Simulation summary

formula & space group & theory & result \\
\hline
La2Ni4SiGe3 & Amm2 & PET-OMat-S (machine-learned potential) & unit cell volume (20 atoms) 344.6 Å³; volume per atom 17.23 Å³ \\
La$_{2}$MgPdO$_{6}$ & R-3 & r²SCAN+rVV10 & unit cell volume (hexagonal axes) 363.6 Å³; number of atoms in the cell 30 \\
NaCs3H4 & Pmmm & DFT (PBE) & unit cell volume (8 atoms) 229.8 Å³; volume per atom 28.72 Å³ \\
SnGe & P6$_{3}$/mmc & PET-MAD-S 1.6 (machine-learned potential) & unit cell volume 98.17 Å³; number of formula units Z 2 \\
BaLa2Hg6 & P6/mmm & DFT (r2SCAN) & unit cell volume 250.2 Å³; number of atoms in the cell 9 \\
Rb$_{2}$TlBiCl$_{6}$ & Fm-3m & PET-OMat-S (machine-learned potential) & unit cell volume 1532 Å³; number of atoms in the cell 40; volume per atom 38.29 Å³ \\
V$_{5}$S$_{4}$ & I4/m & MACE-MPA-0 (machine-learned potential) & unit cell volume 253.0 Å³; number of atoms in the cell 18 \\
Mg$_{4}$Ni & I4/m & r²SCAN+rVV10 & unit cell volume (Z = 2) 184.5 Å³ \\
Ag$_{10}$Au$_{2}$AlIn$_{3}$ & Pmmm & DFT (r2SCAN) & unit cell volume 287.4 Å³; number of formula units Z 1 \\
Sc$_{2}$InSe & P6$_{3}$/mmc & DFT (PBEsol) & unit cell volume 174.1 Å³; number of formula units Z 2; volume per atom 21.77 Å³ \\
NbWTe4 & P-6m2 & rev-vdW-DF2 & unit cell volume 156.0 Å³; number of formula units Z 1 \\
NaEuAu$_{2}$ & Cmcm & DFT (PBE) & unit cell volume 405.4 Å³; number of formula units Z 4; volume per atom 25.34 Å³ \\
SiGe & R-3m & GFN1-xTB (tight binding) & unit cell volume (hexagonal axes, 12 atoms) 276.4 Å³ \\
gamma''-NbNi$_{3}$ & I4/mmm & r²SCAN+rVV10 & unit cell volume (8 atoms) 95.57 Å³ \\
Fe7PtN2 & Fm-3m & DFT (r2SCAN) & unit cell volume (Z = 4) 446.4 Å³; volume per atom 11.16 Å³ \\
PbMg$_{3}$S$_{4}$ & R3m & MACE-MPA-0 (machine-learned potential) & unit cell volume (hexagonal axes, Z = 3) 624.1 Å³ \\
HfZrTiN3 & C2/m & DFT (PBEsol) & unit cell volume 261.5 Å³; number of formula units Z 4 \\
Cd$_{2}$STe & R3m & PET-OMat-S (machine-learned potential) & unit cell volume (hexagonal axes) 372.5 Å³; number of atoms in the cell 12 \\
otavite (cadmium(II) carbonate) & - & PET-OMAD-S (machine-learned potential) & unit cell volume (hexagonal axes) 343.0 Å³; number of atoms in the cell 30; volume per atom 11.43 Å³ \\
La2C2As4ClF & Pm & PET-MAD-S 1.6 (machine-learned potential) & unit cell volume 258.2 Å³; number of formula units Z 1 \\
Y$_{2}$Pt$_{4}$InAl & P-3m1 & PET-MAD-S 1.6 (machine-learned potential) & unit cell volume 156.0 Å³; number of atoms in the cell 8; volume per atom 19.50 Å³ \\
geversite (platinum diantimonide) & - & DFT (PBE) & unit cell volume 280.5 Å³; number of atoms in the cell 12 \\
Cu2InAlO4 & C2/m & DFT (PBEsol) & unit cell volume 187.7 Å³; number of formula units Z 2 \\
Y3PSe2 & P-3m1 & PET-OMat-S (machine-learned potential) & unit cell volume (Z = 1) 141.7 Å³ \\